First-principles data

compound; symmetry; method; total spin moment per formula unit [μB]
La2MnSb4; P-4m2; GGA-PBEsol; 0.00